ordered BaTe$_{0.25}$Se$_{0.75}$ [I4/mmm, no. 139]; r2SCAN+rVV10; shear modulus 22.1 GPa; Young's modulus 55.5 GPa; Poisson ratio 0.26; density 5.00 g/cm³; hydrostatic bulk modulus 38.1 GPa; universal anisotropy index 1.2
RbK2AlAs2 [Ibam]; r2SCAN+rVV10 shifted to the HSE06 gap; refractive index at 589 nm (along a) 3.00; refractive index at 589 nm (along b) 2.94; refractive index at 589 nm (along c) 2.87
AgHgPO4 [Fdd2]; r²SCAN; electrons per atom (filled shells, Ag 4d) 9.9; band centre from the valence band top (filled shells, Ag 4d) -1.82 eV; electrons per atom (filled shells, Hg 5d) 9.9; band centre from the valence band top (filled shells, Hg 5d) -6.01 eV; electrons per atom (filled shells, P 3p) 1.1; band centre from the valence band top (filled shells, P 3p) -6.15 eV
Ba$_{2}$SnPbO$_{6}$ [C2/m, no. 12], under uniaxial strain of +2% in the [100] direction, other dimensions fixed; MACE-MPA-0 (machine-learned potential); energy relative to the unstrained cell 3.722 meV/atom; uniaxial stress, positive in tension 3.766 GPa
IrGe [Pnma, no. 62], (001)-oriented surface, outermost layer Ge, subsurface Ir; r²SCAN; surface energy 1.62 J/m²
Ga1.25Al0.75O3 [R-3c], random alloy; r²SCAN; volume 9.2 Å³ per atom
orthorhombic Ti₃WCN [Imm2, #44]; r²SCAN; volume 12.8 Å³ per atom
BaCu$_{5}$AgP$_{2}$ [P4/mmm, no. 123]; r²SCAN; energy of formation -0.36 eV per atom
HfZrSeS$_{5}$ [Pm, no. 6]; r2SCAN and r2SCAN+rVV10; electronic permittivity 7.37; ionic permittivity 3.25; refractive index 2.71; birefringence 0.562; reflectance below the gap 0.213; electronic polarisability 27.7 Å³ per formula unit
Ba$_{8}$IrPt$_{2}$Au [Cmmm, no. 65], (001)-oriented surface, outermost layer Ba$_{2}$Au, subsurface Pt; r²SCAN; work function 2.42 eV
ZnPd$_{2}$Cu [Fm$\bar{3}$m, no. 225], -0.8% equibiaxial strain in (110); WC; density of states within about 0.2 eV of the Fermi level 0.174 states/eV per atom; mean Fermi velocity 9.493 10⁵ m/s
CsMn(PO$_{4}$)$_{2}$ [C2/m, no. 12]; HSE; calculated least direct gap 0.29 eV
Gd$_{2}$W$_{2}$O$_{9}$ [P2$_{1}$/c, no. 14]; r²SCAN; hole mass (at 11° from [10−1]) 1.8 m_e; hole mass (at 21° from the normal to the bc plane) 7.3 m_e
GdSbBr$_{6}$ [C2, no. 5]; r2SCAN+rVV10; energy above hull 23 meV/atom; cohesive energy 3.36 eV/atom; density 4.57 g/cm³; formation energy with spin-orbit coupling -1.360 eV/atom
Pd3Co7 [C2/m]; r²SCAN; volume 12.3 Å³ per atom
Lu$_{2}$HfO$_{5}$ [C2/c, no. 15]; r²SCAN; energy of formation -3.80 eV per atom